Formula; Symmetry; Theory; Result; experiment
CsCl-type TiOs; -; DFT-r2SCAN; "electron phonon coupling lambda 0.09; three lowest branches share of lambda 33 %; superconducting temperature 0.00 K; superconducting temperature anisotropic 0.00 K; Sommerfeld coefficient with phonon enhancement 0.84 mJ/(K² mol of formula units); states of both spins at Fermi level 0.16 per eV per atom"; superconducting temperature 0.46 K (B2)
Y-Pt-Sn compound YPtSn; No. 189; PBEsol with spin–orbit coupling; "electron phonon coupling lambda 0.20; three lowest branches share of lambda 39 %; superconducting temperature 0.00 K; superconducting temperature anisotropic 0.00 K; Sommerfeld coefficient with phonon enhancement 2.6 mJ/(K² mol of formula units); states of both spins at Fermi level 0.31 per eV per atom"; -
tantalum iron phosphide TaFeP; No. 62; DFT-r2SCAN; "electron phonon coupling lambda 0.15; three lowest branches share of lambda 10 %; superconducting temperature 0.00 K; superconducting temperature anisotropic 0.00 K; Sommerfeld coefficient with phonon enhancement 1.9 mJ/(K² mol of formula units); states of both spins at Fermi level 0.23 per eV per atom"; -
praseodymium palladium arsenide PrPd₂As₂; No. 139; DFT-r2SCAN; "electron phonon coupling lambda 0.58; three lowest branches share of lambda 49 %; superconducting temperature without 4f moments 1.2 K; superconducting temperature anisotropic without 4f moments 1.4 K; superconducting temperature by McMillan's formula without 4f moments 1.4 K; superconducting temperature by Allen and Dynes formula without 4f moments 1.4 K"; -